DFT results

HSE06 predicts that La6InAgZn4 [I4/mmm] has a cell volume V of 670.3 Å³ and a number of atoms in the cell of 24.
PET-MAD-S 1.6 (machine-learned potential) gives cubic cesium hexachlorogermanate (Cs$_{2}$GeCl$_{6}$) [Fm-3m] a cell volume V of 1099 Å³ and a number of atoms in the cell of 36.
r2SCAN+U predicts that CoGa2IrO8 [Cmmm] has a cell volume V of 236.9 Å³ and a number of formula units Z of 2.
SevenNet-l3i5 (machine-learned potential) predicts that trigonal Ga$_{3}$B$_{3}$As$_{4}$P$_{2}$ [P3m1] has a cell volume V (12 atoms) of 207.4 Å³.
MS0 predicts that trigonal Al$_{3}$NiRh [P3m1] has a cell volume V of 72.13 Å³ and a number of atoms in the cell of 5.
MACE-MPA-0 (machine-learned potential) gives tetragonal MnFePdNi$_{5}$ [P4/mmm] a cell volume V of 95.95 Å³ and a number of formula units Z of 1.
rev-vdW-DF2 gives monoclinic Ge$_{3}$C$_{5}$ [Cm] a cell volume V of 203.9 Å³, a number of formula units Z of 2 and a volume per atom of 12.74 Å³.
r2SCAN predicts that orthorhombic CuNb$_{3}$PS$_{4}$ [Pmm2] has a cell volume V (Z = 2) of 319.0 Å³.
r2SCAN predicts that cubic V$_{6}$CrGe [Pm-3] has a cell volume V (8 atoms) of 104.3 Å³.
r2SCAN predicts that cubic gadolinium zirconate (Gd$_{2}$Zr$_{2}$O$_{7}$) [Fd-3m] has a cell volume V (Z = 8) of 1182 Å³.
PBE gives orthorhombic Sc$_{2}$RuFeO$_{6}$ [Pmm2] (remark: doubtful) a cell volume V of 129.4 Å³ and a number of atoms in the cell of 10.
revTPSS predicts that perovskite KCoF3 [Pm-3m] has a cell volume V of 67.75 Å³ and a number of formula units Z of 1.